According to DFT (r2SCAN), MgCd4O5 (magnesium cadmium oxide) (I4/m) has a vibrational entropy at 50 K of 20 J/(mol K), a vibrational entropy at 100 K of 74 J/(mol K), a vibrational entropy at 200 K of 178 J/(mol K), a vibrational entropy at 298 K of 259 J/(mol K), a vibrational entropy at 600 K of 420 J/(mol K) and a vibrational entropy at 1000 K of 545 J/(mol K).
According to DFT (r2SCAN), Ca3RhAs2 (calcium rhodium arsenide) (Pnma) has a formation energy relative to the convex hull of 59 meV atom⁻¹, an E_coh of 4.03 eV atom⁻¹, a DOS at the Fermi level of 0.32 per eV per atom, a bare electronic specific heat coefficient γ of 4.56 mJ/(mol K²) and a D_calc of 4.33 g/cm3.